Computed values

When Ti4VIr5 (Pmmm) is calculated with r2SCAN, the 3d orbital population per Ti atom (occupied states) is 2.8, the centroid of the occupied Ti 3d PDOS (E_F = 0) is -2.90 eV, the 3d orbital population per V atom (occupied states) is 3.8, the centroid of the occupied V 3d PDOS (E_F = 0) is -2.58 eV, the 5d orbital population per Ir atom (occupied states) is 7.9 and the centroid of the occupied Ir 5d PDOS (E_F = 0) is -3.73 eV.
We ran PBEsol on hexagonal Zr₂N₂Se (P6₃/mmc) ((0001)-plane biaxial strain: +1%, cell clamped out of plane) and found that its theoretical band gap is 0.30 eV.
We ran r2SCAN+rVV10 on rhombohedral AlZnSbTe (R3m) and found that its modulus of rigidity (G) is 29 GPa and its E is 73.5 GPa.
We ran r2SCAN on Sr2WN3 (P-1) and found that its vibrational contribution to the free energy at 50 K is 56 meV/atom, its vibrational contribution to the free energy at 100 K is 53 meV/atom, its vibrational contribution to the free energy at 200 K is 39 meV/atom, its vibrational contribution to the free energy at 298 K is 16 meV/atom, its vibrational contribution to the free energy at 600 K is -92 meV/atom and its vibrational contribution to the free energy at 1000 K is -291 meV/atom.
We ran r2SCAN+U+rVV10 on monoclinic Fe₂Tl₃NaCl₈ (C2) and found that its largest local spin moment inside an integration sphere is 3.48 μB and its energy of the lowest competing magnetic order relative to the lowest altermagnetic order is -0.4 meV per magnetic atom.
When hexagonal CuScGe (P6₃/mmc) is calculated with PBEsol, the mass per unit volume is 6.249 g/cc, the mean nearest-neighbour distance is 2.545 angstrom, the a is 4.111 angstrom, the c-axis lattice parameter is 6.576 angstrom and the average nearest-neighbor distance at the 14-coordinate Sc site is 2.945 angstrom.
When an Ag dopant on a Pt site (next to 6 Te) in monoclinic Pt₂Te₃ (C2/m) (on 1 of 12 sublattice sites) is calculated with r2SCAN+D3(BJ)-ATM (remark: doubtful: it includes the strain energy of another functional's geometry), the ΔE_sub is 1.79 eV.
We ran r2SCAN on tetragonal Ni₉Ge₂Sb (P4/mmm) and found that its interband ε_2 at 3 eV is 9.1 and its interband ε_2 at 5 eV is 8.9.
We ran r2SCAN+rVV10 on a monoclinic N₆S₅(130) slab (C2/c) and found that its surface energy σ is 0.18 J m⁻².
We ran r2SCAN on monoclinic Sc₆Sb₂As₃Te (C2/m) and found that its elastic constant C44 is 73.2 GPa, its elastic constant C55 is 45.2 GPa, its elastic constant C66 is 42.9 GPa, its elastic constant C15 is 13.7 GPa, its elastic constant C25 is -8.9 GPa and its elastic constant C35 is -6.8 GPa.
We ran r2SCAN+rVV10 with HSE06 band edges on R-3m RbNdS₂(10-14) contacted by Im-3m sodium(110) (remark: this method failed a lab check: a barrier's change between two metals on one substrate; 4f levels left out) and found that its n-type barrier height is 0.197 eV and its p-type barrier height is 2.88 eV.
When orthorhombic ZrCuCsTe₂S (Cmcm) is calculated with r2SCAN+rVV10, the energy above hull (E_hull) is 28 meV/atom, the cohesive energy of the solid is 4.29 eV atom⁻¹, the mass per unit volume is 5.59 g/cc and the formation energy E_f calculated with spin–orbit coupling (SOC) is -1.128 eV atom⁻¹.